1. Li2TcCl6 in P-31c: r2SCAN meta-GGA total magnetic moment per formula unit 0.00 μB
2. Tl3PaNp2S6 in C2/m: r2SCAN+rVV10 total magnetic moment per formula unit 10.00 μB
3. VCuSi in P4/nmm: r2SCAN meta-GGA total magnetic moment per formula unit 0.00 μB
4. KGdThTe$_6$ in #38: r2SCAN+rVV10 total magnetic moment per formula unit 0.00 μB
5. MnCo$_5$Al$_4$ in #123: r2SCAN meta-GGA total magnetic moment per formula unit 4.79 μB
6. Th$_2$PaIr$_3$Pd$_2$ in #63: DFT (PBE) total magnetic moment per formula unit 0.00 μB
7. LiSnI$_3$ in #148: HSE06 hybrid DFT total magnetic moment per formula unit 0.00 μB
8. Hf$_3$Co$_8$Ga in #160: r2SCAN meta-GGA total magnetic moment per formula unit 9.29 μB
9. ScIr$_3$B in #194: r2SCAN meta-GGA total magnetic moment per formula unit 0.00 μB
10. Tl$_2$O in #136: rev-vdW-DF2 total magnetic moment per formula unit 0.00 μB
11. B1 SrO: optB86b-vdW total magnetic moment per formula unit 0.00 μB
12. LiSrLa$_3$MnO$_8$ in #38: r2SCAN+U total magnetic moment per formula unit 0.00 μB